Computed values

Crystal & Space group & Theory & Result \\
\hline
Mg5CuZn & P4/mmm & r²SCAN & Im ε_inter at ħω = 3 eV 5.9; Im ε_inter at ħω = 5 eV 1.4 \\
ScTa2C2 & C2/c & r²SCAN & Im ε_inter at ħω = 3 eV 11; Im ε_inter at ħω = 5 eV 8.7 \\
CaMg2Ag3 & P4/mmm & r²SCAN & Im ε_inter at ħω = 0.5 eV 95; Im ε_inter at ħω = 0.75 eV 39; Im ε_inter at ħω = 1 eV 28; Im ε_inter at ħω = 1.25 eV 20; Im ε_inter at ħω = 1.5 eV 15; Im ε_inter at ħω = 2 eV 8.9 \\
Cu2Ti3 & #139 & r²SCAN & Im ε_inter at ħω = 0.5 eV 81; Im ε_inter at ħω = 0.75 eV 32; Im ε_inter at ħω = 1 eV 18; Im ε_inter at ħω = 1.25 eV 25; Im ε_inter at ħω = 1.5 eV 26; Im ε_inter at ħω = 2 eV 26 \\
Zn5Pd6As & #71 & r²SCAN & Im ε_inter at ħω = 0.5 eV 118; Im ε_inter at ħω = 0.75 eV 81; Im ε_inter at ħω = 1 eV 44; Im ε_inter at ħω = 1.25 eV 26; Im ε_inter at ħω = 1.5 eV 17; Im ε_inter at ħω = 2 eV 8.9 \\
BiPd5Ca2 & #107 & r²SCAN & Im ε_inter at ħω = 0.5 eV 41; Im ε_inter at ħω = 0.75 eV 46; Im ε_inter at ħω = 1 eV 44; Im ε_inter at ħω = 1.25 eV 32; Im ε_inter at ħω = 1.5 eV 29; Im ε_inter at ħω = 2 eV 16 \\
GaY6Se5 & #12 & r²SCAN & Im ε_inter at ħω = 3 eV 5.4; Im ε_inter at ħω = 5 eV 6.3 \\
SnIrLa & #189 & r²SCAN & Im ε_inter at ħω = 3 eV 17; Im ε_inter at ħω = 5 eV 12 \\
SnVNb & #107 & r²SCAN & Im ε_inter at ħω = 0.5 eV 28; Im ε_inter at ħω = 0.75 eV 38; Im ε_inter at ħω = 1 eV 32; Im ε_inter at ħω = 1.25 eV 29; Im ε_inter at ħω = 1.5 eV 31; Im ε_inter at ħω = 2 eV 27 \\
Pd3Au2In8 & Cmmm & r²SCAN & Im ε_inter at ħω = 3 eV 9.0; Im ε_inter at ħω = 5 eV 4.1 \\
AuMg6Li2 & #164 & r²SCAN & Im ε_inter at ħω = 3 eV 7.0; Im ε_inter at ħω = 5 eV 1.4 \\
Th2AcLaAs4 & #10 & r2SCAN+rVV10 & Im ε_inter at ħω = 0.5 eV 2.1; Im ε_inter at ħω = 0.75 eV 0.99; Im ε_inter at ħω = 1 eV 0.56; Im ε_inter at ħω = 1.25 eV 0.46; Im ε_inter at ħω = 1.5 eV 0.61; Im ε_inter at ħω = 2 eV 3.9 \\
Ga4PtPd3La2 & #115 & r²SCAN & Im ε_inter at ħω = 0.5 eV 98; Im ε_inter at ħω = 0.75 eV 56; Im ε_inter at ħω = 1 eV 35; Im ε_inter at ħω = 1.25 eV 23; Im ε_inter at ħω = 1.5 eV 17; Im ε_inter at ħω = 2 eV 14 \\
TiCu3Ga & Cmcm & r²SCAN & Im ε_inter at ħω = 3 eV 16; Im ε_inter at ħω = 5 eV 9.7 \\
Ga3Fe5 & #65 & r²SCAN & Im ε_inter at ħω = 3 eV 11; Im ε_inter at ħω = 5 eV 7.9 \\
CuPdRhSb & #216 & r²SCAN & Im ε_inter at ħω = 0.5 eV 38; Im ε_inter at ħω = 0.75 eV 9.0; Im ε_inter at ħω = 1 eV 5.1; Im ε_inter at ħω = 1.25 eV 7.6; Im ε_inter at ħω = 1.5 eV 9.9; Im ε_inter at ħω = 2 eV 11 \\